PdSn₂ (space group Pnnm)
functional: DFT (PBEsol)
volume of the conventional unit cell (6 atoms): 132.8 Å³

Cu₂SnPS₄F (space group P2)
functional: r2SCAN+rVV10
volume of the conventional unit cell: 681.8 Å³
number of atoms in the cell: 36

NbV₂ (space group Fd3̄m)
functional: DFT (r2SCAN)
volume of the conventional unit cell: 361.9 Å³
number of atoms in the cell: 24

AlFeB₂O₆ (space group R3̄)
functional: DFT (r2SCAN)
remark: not the ground state
volume of the conventional unit cell (hexagonal axes): 253.6 Å³
number of atoms in the cell: 30